DFT results

lead sulfide (PbS₂) [Pnnm] by r2SCAN => V/N 28 Å³ per atom
chromium vanadium telluride (CrV₂Te₄) [Cm] by PET-OMat-S (machine-learned potential) (remark: doubtful: it relaxed to a cell whose proportions differ from the given one's by over 8%) => V/N 24 Å³ per atom
RaIn2Br6 [R3] by r2SCAN+D3(BJ) => V/N 40 Å³ per atom
BAl₃N₂As₂ [Cm] by HSEsol => V/N 14 Å³ per atom